At the r2SCAN with HSE06 band edges level, zinc-site iron (Fe_Zn) in Zn₃InGaO₆ (space group No. 160) (site 3a: 0 0 0.12) (remark: further charges may be stable) shows a N_unpaired (q = +2) of 4 and a N_unpaired (q = +1) of 5.